Calculated properties

With r2SCAN+rVV10, we obtain for P63/mmc Zr(0001) on I41/amd YSi2(001) a W_sep of 3.50 J/m2, a minimum distance across the interface d_min of 2.61 angstrom and a contact potential difference Φ(film) − Φ(substrate) of -0.185 eV. With HSE06, we obtain for monoclinic In₃Al₂Sb₅ (indium aluminum antimonide) [Cm, monoclinic] a ΔE_f of -0.2 eV atom⁻¹. With r2SCAN, we obtain for Ba2Pt2In3Sn [Cm] an average Ba Bader charge of 1.25 e, an average Pt Bader charge of -1.40 e, an average In Bader charge of 0.09 e and an average Sn Bader charge of 0.01 e. Calculations on orthorhombic Hf₂ZrRh₄Si₄ (hafnium zirconium rhodium silicide) [Immm, orthorhombic] with r2SCAN yield a C11 of 280 GPa, a C12 of 152 GPa, a C13 of 162 GPa, a C22 of 340 GPa, a C23 of 116 GPa and a C33 of 357 GPa.